CuIn2Sn2 (space group I4/mmm) / DFT-PBEsol / cell volume: 228.1 Å³ / number of formula units Z: 2 / volume per atom: 22.81 Å³